compound; space group; theory; H adsorption energy (r2SCAN) [eV]
RuNb₄Ta₄; No. 139; r2SCAN; -1.089